Computed values

HSEsol run on CsCuZnTiS₄ [P2, no. 3] finished: net magnetic moment = 0.00 μB/atom
DFT (r2SCAN) run on Fe₃Rh₄Zn [Pmmm, no. 47] finished: net magnetic moment = 1.71 μB/atom
DFT (r2SCAN) run on VWMnCo₉ [R3m, no. 160] finished: net magnetic moment = 1.09 μB/atom
AM05 run on spinel LiTi2O4 [Fd-3m] finished: net magnetic moment = 0.00 μB/atom
r2SCAN+rVV10 run on BeFe(SCN)₄ [P2/m, no. 10] finished: net magnetic moment = 0.00 μB/atom
DFT (r2SCAN) run on LiCuS₂ [Cccm, no. 66] finished: net magnetic moment = 0.00 μB/atom
DFT (r2SCAN) run on BaCuF₅ [Immm, no. 71] finished: net magnetic moment = 0.00 μB/atom
r2SCAN+rVV10 run on MgPdBi [F-43m, no. 216] finished: net magnetic moment = 0.00 μB/atom
r2SCAN+U+rVV10 run on RbCo₂PdBr₈ [P-1, no. 2] finished: net magnetic moment = 0.42 μB/atom
DFT (r2SCAN) run on Mn2Cu [P-1] finished: net magnetic moment = 0.00 μB/atom
r2SCAN+U run on ZnScVO4 [C2/m] finished: net magnetic moment = 0.00 μB/atom
DFT (r2SCAN) run on AgMnCr₄Se₈ [F-43m, no. 216] finished: net magnetic moment = 1.14 μB/atom
DFT-PBEsol run on BaMoV₂O₈ [P-3m1, no. 164] finished: net magnetic moment = 0.00 μB/atom
r2SCAN+U run on Ca3Mn2W2O12 [P1] finished: net magnetic moment = 0.00 μB/atom
r2SCAN+U run on LaNiO₃ [I4/mcm, no. 140] finished: net magnetic moment = 0.20 μB/atom
DFT (r2SCAN) run on Mn₄Ni₅Zn [P4/mmm, no. 123] finished: net magnetic moment = 1.95 μB/atom